Simulation summary

Crystal; Space group; Theory; Result
CaCd2ZnSe4; R3m; PET-MAD-S 1.6 (machine-learned potential); "volume of the unit cell (hexagonal axes) 690.5 Å³; number of atoms in the cell 24; volume per atom 28.77 Å³"
trigonal Ba₅O₁₅Sn₆; P-3m1; r2SCAN+rVV10; volume of the unit cell (26 atoms) 422.0 Å³
monoclinic FeInY; C2/m; PET-OMat-S (machine-learned potential); volume of the unit cell (12 atoms) 257.0 Å³
cubic MnOZr₃; Pm-3m; AM05; volume of the unit cell (Z = 1) 84.05 Å³
tetragonal B₃Mn₅; I4/mcm; DFT (r2SCAN); "volume of the unit cell 291.5 Å³; number of atoms in the cell 32"
monoclinic La₆PdRu₂; C2/m; DFT (r2SCAN); "volume of the unit cell 567.4 Å³; number of formula units Z 2"
orthorhombic Ag₂FeSc₃; Cmmm; DFT (PBEsol); "volume of the unit cell (24 atoms) 423.9 Å³; volume per atom 17.66 Å³"
MgFeIn4; Pmma; DFT (r2SCAN); "volume of the unit cell 264.7 Å³; number of atoms in the cell 12"
orthorhombic BaLa₄NiS₄; Cmcm; DFT (r2SCAN); volume of the unit cell (Z = 4) 1065 Å³
tetragonal Hf₂Nb₂Zn; I4/mmm; DFT (r2SCAN); "volume of the unit cell 186.9 Å³; number of atoms in the cell 10; volume per atom 18.69 Å³"
SnPbGe2Se4; Pm; DFT-LDA; volume of the unit cell (8 atoms) 193.6 Å³
cubic CoCu₂; Fm-3m; DFT (PBEsol); "volume of the unit cell 158.6 Å³; number of atoms in the cell 12"